| Crystal | Space group | Functional | Result |
|---|---|---|---|
| indium β-alumina (InAl$_{11}$O$_{17}$) | - | DFT-r2SCAN | high-frequency relative permittivity 3.07; ionic dielectric constant 11.4; real part of the refractive index 1.75; birefringence Δn 0.016; reflectivity below the band gap 0.075; electronic polarizability α$_{e}$ 30.2 Å³ per formula unit |
| CaSeO$_{3}$ | Pnma, orthorhombic | DFT-r2SCAN | volume 14.4 Å³/atom |